rhombohedral CsMnCl₃ (#166) by r2SCAN+U+rVV10 -> average net Bader charge per Cs atom 0.88 e, average net Bader charge per Mn atom 1.45 e, average net Bader charge per Cl atom -0.78 e
orthorhombic CaSnO₃, substitutional aluminum on the tin site (Al_{Sn}), defect formation energy minimized over growth conditions by r2SCAN with HSE06 band edges -> formation energy (charge 0, Fermi level at VBM) 1.91 eV, formation energy (charge -1, Fermi level at VBM) 3.23 eV